Simulation summary

MACE-MPA-0 (machine-learned potential) predicts that Cd₃ZnS₂Se₂ [Cm, #8] has a cell volume V of 425.2 Å³, a number of formula units Z of 2 and a volume per atom of 26.58 Å³.

r2SCAN predicts that Tl4CaO3 [R-3m] has a cell volume V (hexagonal axes, Z = 3) of 509.0 Å³.

MACE-MPA-0 (machine-learned potential) predicts that CaCoSi [P4/nmm, #129] (remark: doubtful: it relaxed to a cell whose proportions differ from the given one's by over 8%) has a cell volume V of 109.7 Å³ and a number of formula units Z of 2.

r2SCAN predicts that CdHgZn4S2Te4 [C222] has a cell volume V of 655.8 Å³, a number of atoms in the cell of 24 and a volume per atom of 27.32 Å³.